Ir3Co3Ta2 in Pmmm | r2SCAN (remark: metallic, and in good metals electrons carry most of the heat) | bulk over shear modulus: 1.90 | longitudinal sound speed: 5.12 km/s | transverse sound speed: 2.85 km/s | mean sound speed: 3.17 km/s | Debye temperature: 396 K | minimum lattice thermal conductivity: 1.1 W/(m K)
Ni2Mg2Sr in I4/mmm | r2SCAN (remark: metallic, and in good metals electrons carry most of the heat) | bulk over shear modulus: 2.04 | longitudinal sound speed: 4.72 km/s | transverse sound speed: 2.57 km/s | mean sound speed: 2.87 km/s | Debye temperature: 313 K | minimum lattice thermal conductivity: 0.74 W/(m K)
PtNiCaSi2 in I-4m2 | r2SCAN (remark: metallic, and in good metals electrons carry most of the heat) | bulk over shear modulus: 2.38 | longitudinal sound speed: 5.17 km/s | transverse sound speed: 2.68 km/s | mean sound speed: 3.00 km/s | Debye temperature: 353 K | minimum lattice thermal conductivity: 0.91 W/(m K)
Au4Mg4Y3 in Immm | r2SCAN (remark: metallic, and in good metals electrons carry most of the heat) | bulk over shear modulus: 3.94 | longitudinal sound speed: 3.54 km/s | transverse sound speed: 1.54 km/s | mean sound speed: 1.74 km/s | Debye temperature: 184 K | minimum lattice thermal conductivity: 0.47 W/(m K)
SnIrHf in P-62m | r2SCAN (remark: metallic, and in good metals electrons carry most of the heat) | bulk over shear modulus: 2.51 | longitudinal sound speed: 4.39 km/s | transverse sound speed: 2.24 km/s | mean sound speed: 2.51 km/s | Debye temperature: 280 K | minimum lattice thermal conductivity: 0.69 W/(m K)
Sr3Al2Ge4 in C2/m | r2SCAN (remark: metallic, and in good metals electrons carry most of the heat) | bulk over shear modulus: 1.39 | longitudinal sound speed: 4.70 km/s | transverse sound speed: 2.85 km/s | mean sound speed: 3.15 km/s | Debye temperature: 323 K | minimum lattice thermal conductivity: 0.68 W/(m K)
Sr2AgFe2N3 in C2/c | r2SCAN | bulk over shear modulus: 1.86 | longitudinal sound speed: 4.99 km/s | transverse sound speed: 2.79 km/s | mean sound speed: 3.11 km/s | Debye temperature: 367 K | minimum lattice thermal conductivity: 0.92 W/(m K)
Zr4GeC2Sb in P-6m2 | r2SCAN (remark: metallic, and in good metals electrons carry most of the heat) | bulk over shear modulus: 2.08 | longitudinal sound speed: 5.86 km/s | transverse sound speed: 3.17 km/s | mean sound speed: 3.54 km/s | Debye temperature: 408 K | minimum lattice thermal conductivity: 1.0 W/(m K)
Ga2FeNb6 in P-62m | r2SCAN (remark: metallic, and in good metals electrons carry most of the heat) | bulk over shear modulus: 2.11 | longitudinal sound speed: 5.80 km/s | transverse sound speed: 3.13 km/s | mean sound speed: 3.49 km/s | Debye temperature: 407 K | minimum lattice thermal conductivity: 1.0 W/(m K)
Pd8MgTe2 in C2/m | r2SCAN (remark: metallic, and in good metals electrons carry most of the heat) | bulk over shear modulus: 3.54 | longitudinal sound speed: 3.84 km/s | transverse sound speed: 1.74 km/s | mean sound speed: 1.96 km/s | Debye temperature: 228 K | minimum lattice thermal conductivity: 0.62 W/(m K)
Al3MnTi2 in P63/mmc | r2SCAN (remark: metallic, and in good metals electrons carry most of the heat) | bulk over shear modulus: 1.19 | longitudinal sound speed: 7.68 km/s | transverse sound speed: 4.83 km/s | mean sound speed: 5.32 km/s | Debye temperature: 633 K | minimum lattice thermal conductivity: 1.5 W/(m K)
RhWNb4 in P2/m | r2SCAN (remark: metallic, and in good metals electrons carry most of the heat) | bulk over shear modulus: 3.47 | longitudinal sound speed: 5.26 km/s | transverse sound speed: 2.40 km/s | mean sound speed: 2.70 km/s | Debye temperature: 314 K | minimum lattice thermal conductivity: 0.85 W/(m K)